{"formula": "orthorhombic chrome carbide", "xc": "r²SCAN+D3", "Cr spin moment [μB]": 1.55, "C spin moment [μB]": 0.07}
{"formula": "anti-NiAs-type chromium monohydride", "xc": "vdW-DF3-opt2", "Cr spin moment [μB]": 0.00}